compound & symmetry & theory & net magnetization [μB/atom] \\
\hline
GdLuO3 & Pnma & PBEsol+SOC & 1.39 \\